Simulation summary

Sc5Co2Te (I4/mcm) by r²SCAN → electrons per atom (filled shells, Sc 3d) 1.9, band centre from the Fermi level (filled shells, Sc 3d) -1.58 eV, electrons per atom (filled shells, Co 3d) 7.9, band centre from the Fermi level (filled shells, Co 3d) -1.77 eV, electrons per atom (filled shells, Te 5s) 1.7, band centre from the Fermi level (filled shells, Te 5s) -12.75 eV
Ag2Nb4O11 (Cc) by r²SCAN (remark: without LO-TO splitting) → top optical phonon 866 cm⁻¹
Zr3Ir2 (P-3m1) by r²SCAN → wavelength (dip in reflectance) 400 nm, reflectance (dip in reflectance) 37 %
V2Mo6Cr (P-3m1) by r²SCAN → plasma frequency 6.44 eV, rms Fermi velocity 6.58 ×10⁵ m/s, resistivity times mean free path 8.35 ×10⁻¹⁶ Ω m², lowest plasma frequency 6.21 eV, highest plasma frequency 6.55 eV, resistivity times mean free path along best axis 8.11 ×10⁻¹⁶ Ω m²